First-principles data

We ran GFN1-xTB (tight binding) on silver and found that its unit cell volume (4 atoms) is 75.70 Å³.
We ran PET-OMAD-S (machine-learned potential) on SrCaHf$_{2}$N$_{4}$ in P4mm, No. 99 and found that its unit cell volume (8 atoms) is 127.1 Å³ and its volume per atom is 15.89 Å³.